First-principles data

At the DFT (r2SCAN) level, NaLi3Cl3Br [Pm-3m] shows a unit-cell volume of 153.6 Å³ and a number of formula units Z of 1.
According to r²SCAN+U, NiCoPt2O6 [R3] has a unit-cell volume (hexagonal axes) of 315.9 Å³ and a number of atoms in the cell of 30.
According to DFT (PBEsol), Ra2AcBiO6 [R-3] has a unit-cell volume (hexagonal axes, Z = 3) of 537.6 Å³.
According to WC, AlTaO4 [Cmmm] has a unit-cell volume (Z = 2) of 124.2 Å³.
At the DFT (r2SCAN) level, CsLiPdF6 [P312] shows a unit-cell volume of 157.0 Å³, a number of atoms in the cell of 9 and a volume per atom of 17.45 Å³.
At the revTPSS level, TaNbN2 [P-3m1] shows a unit-cell volume of 129.3 Å³ and a number of formula units Z of 3.
At the AM05 level, beta-LiAl [Fd-3m] shows a unit-cell volume of 252.3 Å³ and a number of atoms in the cell of 16.
According to r²SCAN+rVV10, Cs2InAsTe [C2/m] has a unit-cell volume of 848.6 Å³ and a number of formula units Z of 4.
At the BEEF-vdW level, BaSeP2O8 [C2/m] shows a unit-cell volume of 347.8 Å³ and a number of atoms in the cell of 24.
At the r²SCAN+D3(BJ) level, K2RuBr6 [C2/m] shows a unit-cell volume (Z = 2) of 535.3 Å³.
According to DFT (r2SCAN), NiNb2O6 [C2/m] has a unit-cell volume of 217.2 Å³ and a number of atoms in the cell of 18.
According to r²SCAN+rVV10, WMo2Te6 [Pmn21] has a unit-cell volume of 942.8 Å³, a number of formula units Z of 4 and a volume per atom of 26.19 Å³.
According to PET-OMat-S (machine-learned potential), La2CoPtGa4Al8 [I4/mmm] has a unit-cell volume of 602.0 Å³ and a number of formula units Z of 2.
According to r²SCAN+U+rVV10, V2F7 [Pna2_1] has a unit-cell volume of 488.5 Å³, a number of formula units Z of 4 and a volume per atom of 13.57 Å³.
According to PET-OMat (a learned potential that was trained on PBE), at its own relaxed structure and not DFT's, Co2MnSn [Fm-3m] has a unit-cell volume of 214.7 Å³ and a number of formula units Z of 4.
At the MS-PBEl level, Ti6Si2C [P-62m] shows a unit-cell volume of 128.2 Å³, a number of formula units Z of 1 and a volume per atom of 14.24 Å³.
At the DFT (r2SCAN) level, BeCu2PbTe4 [I-4] shows a unit-cell volume of 445.7 Å³ and a number of formula units Z of 2.
At the DFT (PBEsol) level, HfSiC2 [R3m] shows a unit-cell volume (hexagonal axes) of 621.4 Å³, a number of formula units Z of 12 and a volume per atom of 12.95 Å³.
At the DFT (r2SCAN) level, Ca2Pt3AuZn4 [P-4m2] shows a unit-cell volume of 185.6 Å³, a number of atoms in the cell of 10 and a volume per atom of 18.56 Å³.
At the DFT (PBE) level, Ba2Ti2Fe2As4O [I4/mmm] (remark: doubtful) shows a unit-cell volume (Z = 2) of 439.3 Å³.
According to optB88-vdW, SbTaBr8 [P2/m] has a unit-cell volume of 312.9 Å³, a number of atoms in the cell of 10 and a volume per atom of 31.29 Å³.
According to DFT (PBEsol), YSc2InN4 [Pmm2] has a unit-cell volume (Z = 1) of 98.74 Å³ and a volume per atom of 12.34 Å³.
According to DFT (r2SCAN), CoPd5ZnS2 [I-4m2] has a unit-cell volume (Z = 2) of 275.0 Å³.
At the RPBE level, CdZnTe2 [P-4m2] shows a unit-cell volume of 139.3 Å³ and a number of formula units Z of 1.
At the SevenNet-l3i5 (machine-learned potential) level, Ag3Au3Sn2 [R3m] shows a unit-cell volume (hexagonal axes) of 474.7 Å³ and a number of formula units Z of 3.
According to vdW-DF2, RuSe2 [P42/mnm] has a unit-cell volume (Z = 2) of 141.3 Å³.
According to vdW-DF3-opt2, Au2Al [Fm-3m] has a unit-cell volume of 221.9 Å³ and a number of atoms in the cell of 12.
According to AM05, Ca4PbBi2O2 [Pmm2] has a unit-cell volume of 221.9 Å³ and a number of formula units Z of 1.
According to r²SCAN+rVV10, Sr2PBr [R-3m] has a unit-cell volume (hexagonal axes) of 376.0 Å³ and a number of atoms in the cell of 12.
According to DFT (PBEsol), wurtzite GaP has a unit-cell volume of 82.46 Å³, a number of atoms in the cell of 4 and a volume per atom of 20.61 Å³.
According to vdW-DF3-opt1, Au7Cu [Fm-3m] has a unit-cell volume (Z = 4) of 534.2 Å³ and a volume per atom of 16.69 Å³.
At the AM05 level, Fe2As [P4/nmm] shows a unit-cell volume (Z = 2) of 72.54 Å³ and a volume per atom of 12.09 Å³.